Simulation summary

crystal & space group & theory & result \\
\hline
Au1 Ge2 Sr1 & Cmcm & r²SCAN & unit cell volume (16 atoms) 367.4 Å³ \\
ordered TiIn$_{0.5}$Ga$_{0.5}$ & P4/mmm & r²SCAN & cell volume V (4 atoms) 68.78 Å³ \\
BaMgAgAl & R3m & r²SCAN & unit cell volume (hexagonal axes) 353.8 Å³; number of formula units Z 3 \\
Cs2SeN2 & R-3m & AM05 & conventional cell volume (hexagonal axes) 463.7 Å³; number of formula units Z 3 \\
Al6 Cu2 Ni1 & P$\bar{3}$m1 & PET-OMat-S (machine-learned potential) & unit cell volume 142.0 Å³; number of formula units Z 1 \\
Co1 I4 Tl2 & I$\bar{4}$2m & r²SCAN & unit cell volume 551.2 Å³; number of atoms in the cell 14 \\
C2 Si1 W1 & P3m1 & PBEsol & unit cell volume (8 atoms) 91.15 Å³ \\
Ba2TiTaO6 & P4/mmm & MACE-MPA-0 (machine-learned potential) & volume of the conventional unit cell (Z = 1) 137.5 Å³ \\